Computed values

## ScPdAg [Cmcm], on the lattice of ScPdZn
PBEsol results
λe-ph: 0.333
electron mean free path at 300 K: 7.191 nm